* BaCaSn in Pnma: r2SCAN+rVV10 unit cell volume 451.2 Å³, number of atoms in the cell 12